DFT results

DFT (r2SCAN) run on Pt6AgSb (Fm-3m) finished: colour CIELAB (L*) = 82, colour CIELAB (a*) = -4, colour CIELAB (b*) = 2, colour CIELAB (C*) = 4
DFT (r2SCAN) run on Hf5TaRh4 (P4/mmm) finished: colour CIELAB (L*) = 76, colour CIELAB (a*) = 6, colour CIELAB (b*) = 12, colour CIELAB (C*) = 13
DFT (r2SCAN) run on Ba2Zn5In (Cmcm) finished: colour CIELAB (L*) = 79, colour CIELAB (a*) = 3, colour CIELAB (b*) = 8, colour CIELAB (C*) = 8
DFT (r2SCAN) run on Sc6In2N (Fm-3m) finished: colour CIELAB (L*) = 73, colour CIELAB (a*) = 9, colour CIELAB (b*) = -1, colour CIELAB (C*) = 9
r²SCAN+rVV10 run on Sr2CaGeN (P4/mmm) finished: colour CIELAB (L*) = 53, colour CIELAB (a*) = 7, colour CIELAB (b*) = -8, colour CIELAB (C*) = 11
r²SCAN+rVV10 run on Pb2SbAt (R-3m) finished: colour CIELAB (L*) = 83, colour CIELAB (a*) = 2, colour CIELAB (b*) = -6, colour CIELAB (C*) = 6
DFT (r2SCAN) run on La2HfZrP4 (P2/m) finished: colour CIELAB (L*) = 66, colour CIELAB (a*) = -6, colour CIELAB (b*) = -2, colour CIELAB (C*) = 6
DFT (r2SCAN) run on Pd3Ga2 (I4/mmm) finished: colour CIELAB (L*) = 77, colour CIELAB (a*) = 9, colour CIELAB (b*) = 14, colour CIELAB (C*) = 17
DFT (r2SCAN) run on Ba2Cu6GaAl (R-3m) finished: colour CIELAB (L*) = 82, colour CIELAB (a*) = 0.00, colour CIELAB (b*) = 14, colour CIELAB (C*) = 14